With PET-OMAD, quasi-harmonic to first order (on a structure that the potential relaxed and DFT didn't), we obtain for CaNbN2 (No. 166) a mean linear thermal expansion at 300 K by a learned potential of 8.4 10⁻⁶/K, a mean linear thermal expansion from 300 to 1000 K by a learned potential of 9.8 10⁻⁶/K, a mean Grüneisen parameter at 300 K by a learned potential of 1.74, a thermal expansion along a at 300 K by a learned potential of 10.7 10⁻⁶/K, a thermal expansion along b at 300 K by a learned potential of 10.7 10⁻⁶/K and a thermal expansion along c at 300 K by a learned potential of 3.9 10⁻⁶/K.
With PET-OMAD, quasi-harmonic to first order (on a structure that the potential relaxed and DFT didn't), we obtain for GeTa4O12 (No. 82) a mean linear thermal expansion at 300 K by a learned potential of 1.7 10⁻⁶/K, a mean linear thermal expansion from 300 to 1000 K by a learned potential of 2.7 10⁻⁶/K, a mean Grüneisen parameter at 300 K by a learned potential of 0.29, a thermal expansion along a at 300 K by a learned potential of 2.7 10⁻⁶/K, a thermal expansion along b at 300 K by a learned potential of 2.7 10⁻⁶/K and a thermal expansion along c at 300 K by a learned potential of -0.5 10⁻⁶/K.